DFT results

Pd substituting for P in Ag3PSe4 [Pmn21] (1 in 4) was studied in DFT (LDA) (remark: doubtful: it includes the strain energy of another functional's geometry), where its substitutional energy equals 0.94 eV.
Sr11InSb9 [Iba2] was studied in r2SCAN+rVV10, where its Sb–Sb nearest-neighbor distance equals 2.86 Å, its dNN(In–Sb) equals 2.93 Å and its dNN(Sr–Sb) equals 3.19 Å.
Within GFN1-xTB (tight binding), Al₃AsP₂ [No. 115] is found to have an elastic modulus C44 of 44.57 GPa, a Hill-averaged Poisson ratio of 0.288, an estimated Vickers hardness (empirical correlation) of 5.177 GPa, a longitudinal wave velocity of the polycrystalline aggregate of 6.402 km s⁻¹, a speed of sound (shear waves, polycrystal) of 3.495 km s⁻¹ and a θD^el of 417.5 K.
a-Si₀.₈Ta₀.₂O₁.₈N₀.₂ on top of 4H-SiC was studied in r2SCAN with hybrid band edges (remark: a learned potential made the glass), where its valence band discontinuity (barrier for holes from 4H-SiC into Si₀.₈Ta₀.₂O₁.₈N₀.₂) equals 2.204 eV.
A film with its surfaces parallel to the (001) planes of intermetallic LaRuSn (about 10 Å thick (on the ordered crystal's own axes), with Y for the outermost La) was studied in SG4, where its density of electronic states g(E) within roughly 0.2 eV on either side of the Fermi level equals 0.724 states/eV per atom.
Ni₂InGaO₅ (nickel indium gallium oxide) [No. 11] was studied in r2SCAN+U, where its mass per unit volume equals 6.42 g/cc and its formation energy ΔEcp relative to the most competing phases equals 39 meV per atom.
intermetallic TiAgNiGa [No. 216] was studied in DFT-r2SCAN, where its density of electronic states g(E) within roughly 0.2 eV on either side of the Fermi level equals 0.483 states/eV per atom, its Fermi-surface average of vF equals 3.547 10⁵ m/s, its isotropic shear modulus μ (Hill approximation) equals 25.52 GPa, its VRH Young's modulus equals 72.49 GPa, its elastic modulus C11 equals 157.2 GPa and its elastic modulus C12 equals 149.5 GPa.
Al2Se3 [Cc] was studied in DFT-r2SCAN, where its C46 equals -1.4 GPa.
Cu₃Se₃TaTe [No. 160] was studied in DFT-r2SCAN, where its E_form equals -0.53 eV atom⁻¹.
Within r2SCAN+rVV10, FeVSe₄ (iron vanadium selenide) [No. 8] is found to have a principal EFG component Vzz at the Fe site of -8.79 ×10²¹ V/m², a ηQ(Fe) of 0.16, a principal EFG component Vzz at the V site of -4.69 ×10²¹ V/m², a ηQ(V) of 0.65, a magnitude of CQ(V) of 5.90 MHz and a highest V NQR frequency of 1.21 MHz.
Hf₃Zr₃TaN₈ (hafnium zirconium tantalum nitride) [No. 166] was studied in DFT-r2SCAN, where its average Bader volume per Hf atom equals 10.9 Å³, its average Bader volume per Zr atom equals 11.6 Å³, its average Bader volume per Ta atom equals 9.9 Å³ and its average Bader volume per N atom equals 13.3 Å³.
amorphous Al51Si49 oxynitride with 22% N was studied in DFT-r2SCAN (remark: a learned potential made the glass), where its low-frequency dielectric constant equals 7.274.
Within DFT-r2SCAN, CGaNZr₃ [No. 164] is found to have a reflectance (λ = 450 nm) of 50 %, a reflectance (λ = 550 nm) of 55 %, a reflectance (λ = 633 nm) of 53 % and a reflectance (λ = 650 nm) of 53 %.
SmNi9In2 [P4/mbm] was studied in DFT-r2SCAN, where its C11 equals 259 GPa, its C12 equals 107 GPa, its C13 equals 108 GPa, its C33 equals 228 GPa, its C44 equals 59.5 GPa and its C66 equals 86.5 GPa.
Within DFT-HSE06, intermetallic Mn₂FePd₉ [No. 164] is found to have an average volume per atom of 14.9 Å3/atom.
Within HSE06 + spin-orbit coupling, the junction between Ge and Si₁₋ₓGeₓ (x = 0.5), (001) orientation, at the in-plane lattice constant of Si₀.₅Ge₀.₅ is found to have a conduction-band edge of Si₀.₅Ge₀.₅ above that of Ge of -0.238 eV, a valence-band edge of Ge above that of Si₀.₅Ge₀.₅ of 0.525 eV, a computed Eg(Ge) of 0.681 eV and a computed Eg(Si₀.₅Ge₀.₅) of 0.968 eV.
Within rev-vdW-DF2, Na2PdBr6 [R-3] is found to have an elastic modulus C33 of 21.25 GPa, an elastic modulus C44 of 9.41 GPa and a Hill-averaged Poisson ratio of 0.294.
Within GW (G₀W₀@HSE06), HfNbO₄ (hafnium niobium oxide) [No. 109] is found to have a computed band gap of 2.09 eV.
Cmc21 Si2N2O(100) on Ibam SiS2(100) was studied in r2SCAN+rVV10 with HSE06 band edges, where its valence-band edge of Si₂N₂O above that of SiS₂ equals -1.38 eV and its conduction-band edge of Si₂N₂O above that of SiS₂ equals 1.40 eV.
Within DFT-r2SCAN, CaFeAs₂ (calcium iron arsenide) [No. 11] is found to have a bulk modulus of 60 GPa.
Within DFT (LDA), WTi₃C₄ (tungsten titanium carbide) [No. 139] is found to have an average volume per atom of 9.8 Å3/atom.
The (001) surface plane of intermetallic FePt₂ [No. 141] (5.7 Å film) was studied in DFT (LDA), where its total magnetic moment per atom equals 1.32 μB per atom.
Zn2Ge2PAs3 [Amm2] was studied in PET-OMat-S (machine-learned potential), where its E_form equals -0.11 eV atom⁻¹.
Within DFT-r2SCAN, Sc3MgGa2 [P4/mmm] is found to have a C11 of 93.2 GPa, a C12 of 62.9 GPa, a C13 of 59.3 GPa, a C33 of 84.9 GPa, a C44 of 74.3 GPa and a C66 of 66.4 GPa.
SrCaNi₄F₁₂ (strontium calcium nickel fluoride) [No. 12] was studied in DFT-PBEsol, where its optical absorption threshold at 10 per micron equals 4.987 eV, its reflectance R at λ = 589 nm equals 4.201 %, its index of refraction at 589 nm equals 1.507, its imaginary part of the refractive index at 589 nm equals 0.086, its index of refraction at 193 nm equals 1.598 and its imaginary part of the refractive index at 193 nm equals 0.313.
Within DFT-r2SCAN, Sc2RuCo [P4/mmm] is found to have a cell length a of 3.154 Å, a c of 6.282 Å, a mass per unit volume of 6.640 g/cc, a mean NN distance of 2.723 Å and a shortest interatomic distance of 2.718 Å.
LiVN (lithium vanadium nitride) [No. 216] was studied in DFT-r2SCAN, where its E_form equals -0.56 eV atom⁻¹.
Within DFT-r2SCAN, Y2Ni4IrGe3 [P-4m2] is found to have an average Bader volume per Y atom of 14.7 Å³, an average Bader volume per Ni atom of 14.0 Å³, an average Bader volume per Ir atom of 20.8 Å³ and an average Bader volume per Ge atom of 17.1 Å³.
CaLaZnSi₃ (calcium lanthanum zinc silicide) [No. 69] was studied in DFT-r2SCAN, where its magnitude of CQ(La) equals 8.82 MHz, its highest La NQR frequency equals 1.84 MHz, its principal EFG component Vzz at the Zn site equals 3.20 ×10²¹ V/m², its ηQ(Zn) equals 0.32, its magnitude of CQ(Zn) equals 9.44 MHz and its highest Zn NQR frequency equals 2.78 MHz.
intermetallic TiVAl₂ [No. 123] was studied in DFT-r2SCAN, where its magnitude of CQ(V) equals 2.40 MHz, its highest V NQR frequency equals 0.515 MHz, its principal EFG component Vzz at the Al site equals -2.12 ×10²¹ V/m², its ηQ(Al) equals 0.27, its magnitude of CQ(Al) equals 7.50 MHz and its highest Al NQR frequency equals 2.22 MHz.
intermetallic CaAuBi₂ [No. 129] was studied in r2SCAN+rVV10, where its N(EF) equals 0.44 per eV per atom.
KAgS (potassium silver sulfide) [No. 62] was studied in r2SCAN+rVV10, where its ratio of bulk to shear moduli (K/G) equals 2.62, its longitudinal acoustic velocity equals 2.78 km s⁻¹, its shear wave velocity equals 1.40 km s⁻¹, its mean sound speed equals 1.57 km s⁻¹, its Debye temperature equals 150 K and its κL,min equals 0.32 W/mK.